First-principles data

Calculations on Y<sub>3</sub>Ga<sub>11</sub> (space group Immm) with r2SCAN yield a cell volume (28 atoms) of 529.8 Å³ and a volume per atom of 18.92 Å³.
Calculations on Au<sub>5</sub>Cu<sub>3</sub> (space group P4/mmm) with PBEsol yield a volume of the unit cell (Z = 1) of 119.4 Å³.
Calculations on Mg<sub>2</sub>ZnP<sub>2</sub> (space group P3m1) with r2SCAN yield a volume of the unit cell (5 atoms) of 91.45 Å³ and a volume per atom of 18.29 Å³.
With r2SCAN, we obtain for Ca<sub>2</sub>OPo (space group P4/nmm) a unit-cell volume of 191.0 Å³, a number of atoms in the cell of 8 and a volume per atom of 23.88 Å³.
With LDA, we obtain for KTaO<sub>3</sub> (space group Pm-3m) a volume of the unit cell of 61.86 Å³ and a number of formula units Z of 1.
Calculations on BiSc<sub>4</sub>N<sub>3</sub> (space group P6<sub>3</sub>/mmc) with r2SCAN yield a unit cell volume (Z = 2) of 230.6 Å³ and a volume per atom of 14.41 Å³.
Calculations on CuO (space group Pbcm) with r2SCAN+U+rVV10 yield a conventional cell volume (Z = 8) of 158.7 Å³.
Calculations on Mg4SSeTe2 (space group P-42m) with PET-OMat-S+D3(BJ) (machine-learned potential) yield a cell volume V (8 atoms) of 225.3 Å³ and a volume per atom of 28.17 Å³.